Computed values

compound & symmetry & functional & average volume per atom [Å³ per atom] \\
\hline
Hf$_{3}$Fe$_{2}$Pd intermetallic & P4/mmm & r²SCAN & 16.6 \\
TiPt2Al5 & P2/m & MACE-MPA-0 (machine-learned potential) & 15.1 \\
Mg$_{4}$ZnS$_{5}$ (magnesium zinc sulfide) & R3m & vdW-DF2 & 23.9 \\
Li$_{2}$PaNpS$_{4}$ (lithium protactinium neptunium sulfide) & P2/m & r²SCAN & 21.0 \\